r²SCAN + SOC gives electrons in Li2MoO4 [R-3] (remark: The electrons are so heavy that they may hop rather than move in bands, which the calculation assumes) a S at carrier concentration 1e+18 cm⁻³ and T = 300 K of -796 uV/K, a S at carrier concentration 1e+19 cm⁻³ and T = 300 K of -598 uV/K, a S at carrier concentration 1e+20 cm⁻³ and T = 300 K of -400 uV/K and a S at carrier concentration 1e+21 cm⁻³ and T = 300 K of -207 uV/K.
r²SCAN + SOC gives valence-band holes in YZnPO [R3̄m] a S at carrier concentration 1e+18 cm⁻³ and T = 300 K of 519 uV/K, a S at carrier concentration 1e+19 cm⁻³ and T = 300 K of 325 uV/K, a S at carrier concentration 1e+20 cm⁻³ and T = 300 K of 147 uV/K and a S at carrier concentration 1e+21 cm⁻³ and T = 300 K of 23 uV/K.
r²SCAN + SOC gives holes in RbLi2(BH4)3 [P6222] a S at carrier concentration 1e+18 cm⁻³ and T = 300 K of 584 uV/K, a S at carrier concentration 1e+19 cm⁻³ and T = 300 K of 386 uV/K, a S at carrier concentration 1e+20 cm⁻³ and T = 300 K of 195 uV/K and a S at carrier concentration 1e+21 cm⁻³ and T = 300 K of 62 uV/K.
r²SCAN + SOC gives electrons in CaZrN2 [R-3m] (remark: The undoped crystal's own electrons and holes change the coefficient by 10 μV/K or more up to 10¹⁸ per cm³ at 900 K, and the second set's often at heavier doping and lower temperature too. Those values hang on the gap, and on giving electrons and holes the same relaxation time. r2SCAN usually makes a gap too narrow. HSE06 gives these bands a gap of 1.38 eV) a S at carrier concentration 1e+18 cm⁻³ and T = 300 K of -472 uV/K, a S at carrier concentration 1e+19 cm⁻³ and T = 300 K of -277 uV/K, a S at carrier concentration 1e+20 cm⁻³ and T = 300 K of -109 uV/K and a S at carrier concentration 1e+21 cm⁻³ and T = 300 K of -28 uV/K.
r²SCAN + SOC predicts that electrons in the conduction band of AgAl₃As₂Se₂ [P4̄m2] has a S at carrier concentration 1e+18 cm⁻³ and T = 300 K of -270 uV/K, a S at carrier concentration 1e+19 cm⁻³ and T = 300 K of -112 uV/K and a S at carrier concentration 1e+20 cm⁻³ and T = 300 K of -73 uV/K.
HSE06 + SOC gives electrons in vacancy-ordered double perovskite Cs2TeCl6 [Fm-3m] a S at carrier concentration 1e+18 cm⁻³ and T = 300 K of -584 uV/K, a S at carrier concentration 1e+19 cm⁻³ and T = 300 K of -387 uV/K, a S at carrier concentration 1e+20 cm⁻³ and T = 300 K of -201 uV/K and a S at carrier concentration 1e+21 cm⁻³ and T = 300 K of -65 uV/K.
r²SCAN + SOC gives electrons in the conduction band of sodium copper sulfide (Na₂Cu₄S₃) [C2/m] (remark: The undoped crystal's own electrons and holes change the coefficient by 10 μV/K or more up to 10¹⁸ per cm³ at 300 K, up to 10²⁰ at 600 K and up to 10²⁰ at 900 K, and the second set's often at heavier doping and lower temperature too. Those values, of which some even have their sign reversed, hang on the gap, and on giving electrons and holes the same relaxation time. r2SCAN usually makes a gap too narrow. HSE06 gives these bands a gap of 0.78 eV) a S at carrier concentration 1e+18 cm⁻³ and T = 300 K of -83 uV/K, a S at carrier concentration 1e+19 cm⁻³ and T = 300 K of -190 uV/K, a S at carrier concentration 1e+20 cm⁻³ and T = 300 K of -82 uV/K and a S at carrier concentration 1e+21 cm⁻³ and T = 300 K of -34 uV/K.
r²SCAN + SOC predicts that valence-band holes in Ga₅As₂PS₃ [Pmm2] has a S at carrier concentration 1e+18 cm⁻³ and T = 300 K of 488 uV/K, a S at carrier concentration 1e+19 cm⁻³ and T = 300 K of 292 uV/K, a S at carrier concentration 1e+20 cm⁻³ and T = 300 K of 128 uV/K and a S at carrier concentration 1e+21 cm⁻³ and T = 300 K of 51 uV/K.
r²SCAN + SOC gives electrons in LiB6C [Amm2] a S at carrier concentration 1e+18 cm⁻³ and T = 300 K of -355 uV/K, a S at carrier concentration 1e+19 cm⁻³ and T = 300 K of -170 uV/K and a S at carrier concentration 1e+20 cm⁻³ and T = 300 K of -48 uV/K.
r²SCAN + SOC predicts that valence-band holes in Sr₂P₂S₆ [P2₁/c] has a S at carrier concentration 1e+18 cm⁻³ and T = 300 K of 664 uV/K, a S at carrier concentration 1e+19 cm⁻³ and T = 300 K of 466 uV/K, a S at carrier concentration 1e+20 cm⁻³ and T = 300 K of 270 uV/K and a S at carrier concentration 1e+21 cm⁻³ and T = 300 K of 92 uV/K.
HSE06 + SOC predicts that electrons in the conduction band of Ga₂SiSe [I4̄2d] has a S at carrier concentration 1e+18 cm⁻³ and T = 300 K of -462 uV/K, a S at carrier concentration 1e+19 cm⁻³ and T = 300 K of -272 uV/K, a S at carrier concentration 1e+20 cm⁻³ and T = 300 K of -123 uV/K and a S at carrier concentration 1e+21 cm⁻³ and T = 300 K of -46 uV/K.
r²SCAN + SOC gives holes in orthorhombic ZnGeN2 [Pna21] a S at carrier concentration 1e+18 cm⁻³ and T = 300 K of 568 uV/K, a S at carrier concentration 1e+19 cm⁻³ and T = 300 K of 373 uV/K, a S at carrier concentration 1e+20 cm⁻³ and T = 300 K of 201 uV/K and a S at carrier concentration 1e+21 cm⁻³ and T = 300 K of 87 uV/K.
HSE06 + SOC gives electrons in the conduction band of copper(I) phosphate [P4̄3m] a S at carrier concentration 1e+18 cm⁻³ and T = 300 K of -394 uV/K, a S at carrier concentration 1e+19 cm⁻³ and T = 300 K of -204 uV/K and a S at carrier concentration 1e+20 cm⁻³ and T = 300 K of -63 uV/K.
HSE06 + SOC gives electrons in Al3O3N [R-3m] a S at carrier concentration 1e+18 cm⁻³ and T = 300 K of -368 uV/K, a S at carrier concentration 1e+19 cm⁻³ and T = 300 K of -181 uV/K and a S at carrier concentration 1e+20 cm⁻³ and T = 300 K of -53 uV/K.
HSE06 + SOC predicts that electrons in Cs2PdI6 [Fm-3m] has a S at carrier concentration 1e+18 cm⁻³ and T = 300 K of -445 uV/K, a S at carrier concentration 1e+19 cm⁻³ and T = 300 K of -252 uV/K, a S at carrier concentration 1e+20 cm⁻³ and T = 300 K of -93 uV/K and a S at carrier concentration 1e+21 cm⁻³ and T = 300 K of -21 uV/K.
HSE06 + SOC predicts that electrons in the conduction band of MgAgAs-type LuNiSb has a S at carrier concentration 1e+18 cm⁻³ and T = 300 K of -566 uV/K, a S at carrier concentration 1e+19 cm⁻³ and T = 300 K of -379 uV/K, a S at carrier concentration 1e+20 cm⁻³ and T = 300 K of -186 uV/K and a S at carrier concentration 1e+21 cm⁻³ and T = 300 K of -47 uV/K.
HSE06 + SOC predicts that valence-band holes in MgGe₂O₅ [C2/c] has a S at carrier concentration 1e+18 cm⁻³ and T = 300 K of 698 uV/K, a S at carrier concentration 1e+19 cm⁻³ and T = 300 K of 500 uV/K, a S at carrier concentration 1e+20 cm⁻³ and T = 300 K of 305 uV/K and a S at carrier concentration 1e+21 cm⁻³ and T = 300 K of 136 uV/K.
r²SCAN + SOC gives electrons in the conduction band of defect chalcopyrite cadmium gallium selenide a S at carrier concentration 1e+18 cm⁻³ and T = 300 K of -271 uV/K, a S at carrier concentration 1e+19 cm⁻³ and T = 300 K of -105 uV/K and a S at carrier concentration 1e+20 cm⁻³ and T = 300 K of -28 uV/K.
HSE06 + SOC gives electrons in the conduction band of SrAlSiN₃ [P2₁] a S at carrier concentration 1e+18 cm⁻³ and T = 300 K of -536 uV/K, a S at carrier concentration 1e+19 cm⁻³ and T = 300 K of -342 uV/K, a S at carrier concentration 1e+20 cm⁻³ and T = 300 K of -178 uV/K and a S at carrier concentration 1e+21 cm⁻³ and T = 300 K of -81 uV/K.
HSE06 + SOC gives electrons in the conduction band of TlC₆OF₅ [P1̄] a S at carrier concentration 1e+18 cm⁻³ and T = 300 K of -449 uV/K, a S at carrier concentration 1e+19 cm⁻³ and T = 300 K of -255 uV/K, a S at carrier concentration 1e+20 cm⁻³ and T = 300 K of -93 uV/K and a S at carrier concentration 1e+21 cm⁻³ and T = 300 K of -21 uV/K.
r²SCAN + SOC gives electrons in the conduction band of maleevite (BaSi₂B₂O₈) a S at carrier concentration 1e+18 cm⁻³ and T = 300 K of -411 uV/K, a S at carrier concentration 1e+19 cm⁻³ and T = 300 K of -220 uV/K and a S at carrier concentration 1e+20 cm⁻³ and T = 300 K of -72 uV/K.
r²SCAN + SOC predicts that electrons in the conduction band of WMo₂Te₂Se₄ [P3m1] (remark: The undoped crystal's own electrons and holes change the coefficient by 10 μV/K or more up to 10¹⁸ per cm³ at 600 K and up to 10¹⁹ at 900 K, and the second set's often at heavier doping and lower temperature too. Those values hang on the gap, and on giving electrons and holes the same relaxation time. r2SCAN usually makes a gap too narrow. HSE06 gives these bands a gap of 0.69 eV) has a S at carrier concentration 1e+18 cm⁻³ and T = 300 K of -497 uV/K, a S at carrier concentration 1e+19 cm⁻³ and T = 300 K of -300 uV/K, a S at carrier concentration 1e+20 cm⁻³ and T = 300 K of -114 uV/K and a S at carrier concentration 1e+21 cm⁻³ and T = 300 K of -58 uV/K.
HSE06 + SOC predicts that electrons in the conduction band of magnesium beryllium telluride (MgBe₂Te₃) [Cc] has a S at carrier concentration 1e+18 cm⁻³ and T = 300 K of -372 uV/K, a S at carrier concentration 1e+19 cm⁻³ and T = 300 K of -186 uV/K, a S at carrier concentration 1e+20 cm⁻³ and T = 300 K of -80 uV/K and a S at carrier concentration 1e+21 cm⁻³ and T = 300 K of -27 uV/K.
HSE06 + SOC predicts that valence-band holes in barium disilicate [C2/c] (remark: The holes are so heavy that they may hop rather than move in bands, which the calculation assumes) has a S at carrier concentration 1e+18 cm⁻³ and T = 300 K of 669 uV/K, a S at carrier concentration 1e+19 cm⁻³ and T = 300 K of 471 uV/K and a S at carrier concentration 1e+20 cm⁻³ and T = 300 K of 274 uV/K.